At the LDA level, ordered Hf0.25Zr0.75O2 (space group P1, triclinic) (remark: doubtful: it includes the strain energy of another functional's geometry) shows a mixing energy relative to HfO2 and ZrO2 in the P21/c structure of 0.614 meV per atom.